Computed values

Be5La4B11O27F (space group P1) | r²SCAN | density 4.74 g/cm³ | energy above competing phases -4 meV/atom | cohesive energy 6.79 eV/atom
niobium pentoxide (111)/Zn3Mo2O9 (10-2) heterointerface | r2SCAN+rVV10 with HSE06 band edges | valence offset (film less substrate) -0.81 eV | conduction offset (film less substrate) -1.11 eV